DFT results

FeCu₄ (R3̄m, no. 166) by r²SCAN → unit cell volume (hexagonal axes, 15 atoms) 173.8 Å³
emplectite (BiCuS₂) by r²SCAN+D3 → cell volume 343.8 Å³, number of atoms in the cell 16
VWRhNi (Pmmm, no. 47) by r²SCAN → unit cell volume (Z = 1) 52.63 Å³
Sr2ZrPbO6 (P4mm) by PBE → cell volume V (Z = 1) 153.1 Å³